First-principles data

When AsTe [Fm-3m] is calculated with PBE+D3, the unit cell volume is 207.5 Å³ and the number of formula units Z is 4. We ran r2SCAN+D3(BJ)-ATM on K₂MoOF₅ [I4mm] and found that its conventional cell volume is 287.0 Å³ and its number of formula units Z is 2. We ran PBE on the Nb-Rh compound NbRh₅ [R-3m] and found that its unit cell volume (hexagonal axes, 36 atoms) is 523.4 Å³ and its volume per atom is 14.54 Å³. We ran r²SCAN on Hf5MoSi4 [P4/m] and found that its conventional cell volume is 172.2 Å³ and its number of formula units Z is 1. We ran HSE06 on rubidium copper zirconium sulfide (RbCuZrS₃) [Cmcm] and found that its unit-cell volume is 548.9 Å³ and its number of atoms in the cell is 24. We ran r²SCAN on Cs₂AsF₅ [I4mm] and found that its conventional cell volume is 360.4 Å³ and its number of formula units Z is 2. We ran r2SCAN+U+rVV10 on MoF₄ (molybdenum tetrafluoride) [R-3] and found that its volume of the unit cell (hexagonal axes, Z = 18) is 1431 Å³. We ran PBEsol on the Sc-Pd compound Sc₅Pd₃ [P6₃/mcm] and found that its unit cell volume is 305.1 Å³ and its number of formula units Z is 2.